{"formula": "tetragonal TlGaSe2", "sg": "#140", "xc": "HSE06+SOC", "thermoelectric power of the undoped crystal parallel to the a axis at 600 K [μV K⁻¹]": 161, "thermoelectric power of the undoped crystal parallel to the a axis at 900 K [μV K⁻¹]": 117, "undoped c-axis Seebeck coefficient at 600 K [μV K⁻¹]": -672, "undoped c-axis Seebeck coefficient at 900 K [μV K⁻¹]": -489}
{"formula": "orthorhombic BaMgSnSb2", "sg": "#36", "xc": "r2SCAN+SOC", "remark": "The undoped crystal's own electrons and holes change the coefficient by 10 μV/K or more up to 10²¹ per cm³ at 300 K, up to 10²¹ at 600 K and up to 10²¹ at 900 K, and the second set's often at heavier doping and lower temperature too. Those values, of which some even have their sign reversed, hang on the overlap, and on giving electrons and holes the same relaxation time. r2SCAN can close a real gap. HSE06 gives these bands no gap", "undoped c-axis Seebeck coefficient at 300 K [μV K⁻¹]": 6, "undoped c-axis Seebeck coefficient at 600 K [μV K⁻¹]": 9, "undoped c-axis Seebeck coefficient at 900 K [μV K⁻¹]": 11}